Formula	Space group	Method	Result
La3AuGe	P-1, no. 2	r2SCAN meta-GGA	energy above the convex hull 84 meV/atom; cohesive energy per atom 4.56 eV atom⁻¹; density of states at the Fermi energy 0.71 per eV per atom; Sommerfeld parameter γ from the bare DOS at EF 8.40 mJ/(mol K²); density 7.58 g/cc; DFT+SOC formation energy -0.754 eV atom⁻¹
Sc3Ir2	P-3m1, no. 164	r2SCAN meta-GGA	energy above the convex hull 31 meV/atom; cohesive energy per atom 6.20 eV atom⁻¹; density of states at the Fermi energy 0.68 per eV per atom; Sommerfeld parameter γ from the bare DOS at EF 8.05 mJ/(mol K²); density 8.85 g/cc; DFT+SOC formation energy -0.920 eV atom⁻¹
Cs3YTh2Se6	C2/m, no. 12	r2SCAN+rVV10	energy above the convex hull 27 meV/atom; cohesive energy per atom 4.83 eV atom⁻¹; density of states at the Fermi energy 0.51 per eV per atom; Sommerfeld parameter γ from the bare DOS at EF 14.5 mJ/(mol K²); density 6.02 g/cc; DFT+SOC formation energy -1.860 eV atom⁻¹
Fe3Co	P4/mmm, no. 123	r2SCAN meta-GGA	energy above the convex hull 5 meV/atom; cohesive energy per atom 4.81 eV atom⁻¹; density of states at the Fermi energy 0.31 per eV per atom; Sommerfeld parameter γ from the bare DOS at EF 2.92 mJ/(mol K²); density 8.21 g/cc